Calculated properties

Crystal, Space group, Case, Theory, Result
orthorhombic MnCa2Se3, No. 62, -, DFT-r2SCAN, hole mass (along c) 1.4 m_e; hole mass (along a) 2.4 m_e; hole mass (along b) 4.8 m_e
monoclinic Au2NiLa6, No. 14, -, DFT-r2SCAN, resistivity times mean free path along worst axis 38.6 ×10⁻¹⁶ Ω m²; spin polarisation of current -2 %
trigonal W2InYO8, No. 164, -, DFT-HSE06, calculated smallest direct gap 5.207 eV
orthorhombic CsOH, No. 62, holes, HSE06 + SOC, Seebeck coefficient at 900 K (doping 1e+18 per cm³) 903 μV/K; Seebeck coefficient at 900 K (doping 1e+19 per cm³) 705 μV/K; Seebeck coefficient at 900 K (doping 1e+20 per cm³) 506 μV/K; Seebeck coefficient at 900 K (doping 1e+21 per cm³) 308 μV/K